First-principles data

formula; space group; method; remark; result
TiCo3; R-3m; r2SCAN; doubtful; total magnetic moment 2.96 μB per formula unit
K2LiNbF6; I4/mmm, No. 139; r2SCAN; -; net moment 0.00 μB/formula unit
MoMn2Pt; C2/m; r2SCAN; "doubtful; another spin order may be lower"; total magnetic moment per formula unit 3.96 μB
CeGd2O4Cl; I-4m2; r2SCAN; the magnetic order is undecided; total magnetic moment per formula unit 0.00 μB
Mg2HfSn2Se8; P2_1, No. 4; r²SCAN+rVV10; -; total spin moment 0.00 μB per formula unit
MoWP2O8F2; P-1, No. 2; rMS-RPBEl; another spin order may be lower; total magnetic moment per formula unit 1.06 μB
GaNS2Cl6; Imm2, No. 44; r²SCAN+D4; -; total spin moment per formula unit 0.00 μB
Sr2HgUO6; R-3m, No. 166; r2SCAN; -; total magnetization 0.00 μB per formula unit
Sr2CrSbO6; R-3, No. 148; r2SCAN; -; magnetic moment per formula unit 0.00 μB
Cr4AlN3; P6_3/mmc, No. 194; PBEsol; another spin order may be lower; total spin moment 6.33 μB per formula unit
Fe6PbSi; P4/mmm, No. 123; AM05; -; net magnetic moment 11.61 μB/formula unit
Ti4Rh2Zn3; C2/m, No. 12; r2SCAN; -; net magnetic moment 0.00 μB per formula unit
SrMg2N2; P-3m1, No. 164; HSE06; -; net moment per formula unit 0.00 μB
ZrFeIrIn; F-43m, No. 216; r2SCAN; -; total spin moment 0.00 μB per formula unit
Ni5Li; P4/mmm, No. 123; PBEsol; another spin order may be lower; total spin moment per formula unit 2.74 μB
Rh3In2S2; R-3m; r2SCAN; -; net magnetic moment 0.00 μB/formula unit